r2SCAN+rVV10 run on BaLa4Te5 [C2/m, monoclinic] finished: wavelength (dip in reflectance) = 510 nm, reflectance (dip in reflectance) = 10 %